Ti3HfC4 (Cmmm), -3% biaxial strain in the (001) plane | TM | mean atomic volume 10.2 Å3/atom
KCrSe2 (R3m) | DFT (r2SCAN) | minimum Cr–Se interatomic distance 2.58 Å | minimum K–Se interatomic distance 3.23 Å
ordered LiGaSe0.5S1.5 (C2, #5) | rev-vdW-DF2 | hole effective mass mh* harmonically averaged over directions 0.555 m0 | enthalpy of mixing ΔH_mix from the I-42d end members LiGaS2 and LiGaSe2 3.510 meV per atom
B6Ba2O12Zn (P-1, #2) | hybrid DFT (HSE06) | computed energy band gap 6.03 eV
Au2NiSn intermetallic (R3m, #160) | PBEsol+SOC | density of states N(E) averaged over approximately EF ± 0.2 eV 0.562 states/eV per atom | average Fermi velocity 5.943 10⁵ m/s
L12 Fe3Ga (Pm-3m), spins 120° order | DFT (PBEsol) | average nearest-neighbor distance ⟨dNN⟩ 2.544 Å
henmilite (B2Ca2CuH12O12) (P-1, #2) | r2SCAN+U | distance to the convex hull 7 meV per atom | crystal density 2.53 g/cm3 [experimental value: density = 2.52 g/cm³ (henmilite, calculated from X-ray cell)]
CuZn3InS5 (P1), (01-2) surface, ending in CuS over InS and, on the other side, ending in Cu over S | DFT (r2SCAN) | average surface formation energy 0.56 J m⁻² | mean direction-averaged surface stress (tensile positive) 0.0 N/m